DFT results

tetragonal Ti15TaO32 (space group P-4m2) was studied in r2SCAN+U, where its energy above hull equals 1 meV/atom, its states at Fermi level equals 0.10 per eV per atom, its unenhanced Sommerfeld coefficient equals 11.0 mJ/(mol K²), its density equals 4.22 g/cm³ and its formation energy with spin-orbit coupling equals -3.292 eV/atom.
Within DFT (r2SCAN), rhombohedral Y3ZrIr8 (space group R3m) is found to have an energy above hull of 38 meV/atom, a cohesive energy of 7.09 eV/atom, a states at Fermi level of 0.47 per eV per atom, an unenhanced Sommerfeld coefficient of 13.3 mJ/(mol K²), a density of 14.93 g/cm³ and a formation energy with spin-orbit coupling of -0.842 eV/atom.
Co8PdS8 (space group Fm-3m) was studied in DFT (r2SCAN), where its energy above hull equals 53 meV/atom, its cohesive energy equals 4.28 eV/atom, its states at Fermi level equals 0.41 per eV per atom, its unenhanced Sommerfeld coefficient equals 16.5 mJ/(mol K²) and its density equals 5.66 g/cm³.
monoclinic ZrCu (space group P21/m) was studied in DFT (r2SCAN), where its energy above hull equals 30 meV/atom, its cohesive energy equals 4.93 eV/atom, its states at Fermi level equals 0.84 per eV per atom, its unenhanced Sommerfeld coefficient equals 3.98 mJ/(mol K²) and its density equals 7.37 g/cm³. Experiment gives ZrCu (amorphous) a density of 7.3 g/cm³ (metallic glass).
Within DFT (r2SCAN), hexagonal Ti6BSe2 (space group P-62m) is found to have an energy above hull of 6 meV/atom, a cohesive energy of 5.19 eV/atom, a states at Fermi level of 0.77 per eV per atom, an unenhanced Sommerfeld coefficient of 16.38 mJ/(mol K²) and a density of 5.72 g/cm³.
Within r2SCAN+U, cubic SrMn4F12 (space group Im-3m) is found to have an energy above hull of 20 meV/atom, a states at Fermi level of 0.17 per eV per atom, an unenhanced Sommerfeld coefficient of 6.8 mJ/(mol K²) and a density of 3.47 g/cm³.
tetragonal YMnCoSi2 (space group I-4m2) was studied in DFT (r2SCAN), where its energy above hull equals 22 meV/atom, its cohesive energy equals 4.96 eV/atom, its states at Fermi level equals 0.52 per eV per atom, its unenhanced Sommerfeld coefficient equals 6.15 mJ/(mol K²) and its density equals 5.59 g/cm³.
Within DFT (r2SCAN), monoclinic Ca8MgZn2 (space group C2/m) is found to have an energy above hull of 42 meV/atom, a cohesive energy of 2.01 eV/atom, a states at Fermi level of 0.75 per eV per atom, an unenhanced Sommerfeld coefficient of 19.6 mJ/(mol K²) and a density of 2.07 g/cm³.
Within r2SCAN+rVV10, rhombohedral Ag2IrCl6 (space group R-3) is found to have an energy above hull of 0.0 meV/atom, a cohesive energy of 3.13 eV/atom, a states at Fermi level of 0.72 per eV per atom, an unenhanced Sommerfeld coefficient of 15.21 mJ/(mol K²), a density of 5.16 g/cm³ and a formation energy with spin-orbit coupling of -0.713 eV/atom.
Within DFT (r2SCAN), Sc2Ni3Zn2 (space group R-3m) is found to have an energy above hull of 91 meV/atom, a cohesive energy of 3.93 eV/atom, a states at Fermi level of 0.49 per eV per atom, an unenhanced Sommerfeld coefficient of 8.12 mJ/(mol K²) and a density of 6.42 g/cm³.
Within DFT (r2SCAN), tetragonal Mg2Ir5ZnB2 (space group P4/mbm) is found to have an energy above hull of 0.0 meV/atom, a cohesive energy of 5.79 eV/atom, a states at Fermi level of 0.30 per eV per atom, an unenhanced Sommerfeld coefficient of 7.0 mJ/(mol K²), a density of 14.15 g/cm³ and a formation energy with spin-orbit coupling of -0.485 eV/atom.
tetragonal Ti5Ga3 (space group I4/mcm) was studied in DFT (r2SCAN), where its energy above hull equals 0.0 meV/atom, its cohesive energy equals 4.50 eV/atom, its states at Fermi level equals 0.47 per eV per atom, its unenhanced Sommerfeld coefficient equals 8.80 mJ/(mol K²) and its density equals 5.75 g/cm³.
Within DFT (r2SCAN), monoclinic CrMn4Ga (space group C2/m) is found to have an energy above hull of 34 meV/atom, a cohesive energy of 3.29 eV/atom, a states at Fermi level of 0.49 per eV per atom, an unenhanced Sommerfeld coefficient of 6.96 mJ/(mol K²) and a density of 6.49 g/cm³.
Within DFT (r2SCAN), monoclinic Hf2Cr3Co (space group C2/m) is found to have an energy above hull of 128 meV/atom, a cohesive energy of 4.66 eV/atom, a states at Fermi level of 0.69 per eV per atom, an unenhanced Sommerfeld coefficient of 9.84 mJ/(mol K²), a density of 10.44 g/cm³ and a formation energy with spin-orbit coupling of -0.014 eV/atom.
Within DFT (r2SCAN), monoclinic LaCrAl11 (space group C2/m) is found to have an energy above hull of 26 meV/atom, a cohesive energy of 3.79 eV/atom, a states at Fermi level of 0.41 per eV per atom, an unenhanced Sommerfeld coefficient of 12.5 mJ/(mol K²) and a density of 3.60 g/cm³.
Within DFT (r2SCAN), tetragonal CaPd2PtB (space group P4mm) is found to have an energy above hull of 37 meV/atom, a cohesive energy of 5.10 eV/atom, a states at Fermi level of 0.27 per eV per atom, an unenhanced Sommerfeld coefficient of 3.15 mJ/(mol K²), a density of 9.73 g/cm³ and a formation energy with spin-orbit coupling of -0.652 eV/atom.
Within DFT (r2SCAN), tetragonal Nb2RhIr (space group P4/mmm) is found to have an energy above hull of 26 meV/atom, a cohesive energy of 6.88 eV/atom, a states at Fermi level of 0.78 per eV per atom, an unenhanced Sommerfeld coefficient of 7.36 mJ/(mol K²), a density of 12.69 g/cm³ and a formation energy with spin-orbit coupling of -0.527 eV/atom.
Within r2SCAN+U, BaLa3Mn4O12 (space group Im-3m) is found to have an energy above hull of 7 meV/atom, a states at Fermi level of 0.08 per eV per atom, an unenhanced Sommerfeld coefficient of 3.8 mJ/(mol K²) and a density of 6.72 g/cm³.
Within DFT (r2SCAN), tetragonal MgAu6 (space group P4/mmm) is found to have an energy above hull of 65 meV/atom, a cohesive energy of 3.35 eV/atom, a states at Fermi level of 0.28 per eV per atom, an unenhanced Sommerfeld coefficient of 4.55 mJ/(mol K²), a density of 15.25 g/cm³ and a formation energy with spin-orbit coupling of -0.178 eV/atom.
Fe4NiRh3 (space group I4/mmm) was studied in DFT (r2SCAN), where its energy above hull equals 63 meV/atom, its cohesive energy equals 5.10 eV/atom, its states at Fermi level equals 0.71 per eV per atom, its unenhanced Sommerfeld coefficient equals 13.36 mJ/(mol K²) and its density equals 9.44 g/cm³.
orthorhombic Rh2In2Ga (space group Immm) was studied in DFT (r2SCAN), where its energy above hull equals 40 meV/atom, its cohesive energy equals 4.22 eV/atom, its states at Fermi level equals 0.37 per eV per atom, its unenhanced Sommerfeld coefficient equals 4.35 mJ/(mol K²) and its density equals 9.55 g/cm³.
Within DFT (r2SCAN), orthorhombic ScCoCu (space group Imma) is found to have an energy above hull of 43 meV/atom, a cohesive energy of 4.43 eV/atom, a states at Fermi level of 0.48 per eV per atom, an unenhanced Sommerfeld coefficient of 3.42 mJ/(mol K²) and a density of 6.53 g/cm³.
Within DFT (r2SCAN), rhombohedral AgAu12Al6 (space group R-3) is found to have an energy above hull of 81 meV/atom, a cohesive energy of 3.68 eV/atom, a states at Fermi level of 0.27 per eV per atom, an unenhanced Sommerfeld coefficient of 12.0 mJ/(mol K²), a density of 13.31 g/cm³ and a formation energy with spin-orbit coupling of -0.246 eV/atom.
tetragonal Rh2PdGe2 (space group P4/mbm) was studied in DFT (r2SCAN), where its energy above hull equals 79 meV/atom, its cohesive energy equals 5.00 eV/atom, its states at Fermi level equals 0.38 per eV per atom, its unenhanced Sommerfeld coefficient equals 4.50 mJ/(mol K²) and its density equals 10.51 g/cm³.